At the DFT (r2SCAN) level, Y2NiRh3Ge4 (P-4m2) shows a Ge 4s electron count per atom (filled states) of 1.3, an occupied Ge 4s band center relative to the Fermi level of -9.37 eV, a Ge 4p electron count per atom (filled states) of 2.9 and an occupied Ge 4p band center relative to the Fermi level of -3.65 eV. At the DFT (r2SCAN) level, MnFe5Ge3 (P-31m) shows a Mn 3d electron count per atom (filled states) of 5.7, an occupied Mn 3d band center relative to the Fermi level of -2.93 eV, a Fe 3d electron count per atom (filled states) of 6.9, an occupied Fe 3d band center relative to the Fermi level of -2.66 eV, a Ge 4s electron count per atom (filled states) of 1.5 and an occupied Ge 4s band center relative to the Fermi level of -9.93 eV.